Li2CN2 [I4/mmm] by r2SCAN -> total spin moment 0.00 μB/formula unit
GaSnO2 [R-3m, no. 166] by r2SCAN -> total spin moment 0.00 μB/formula unit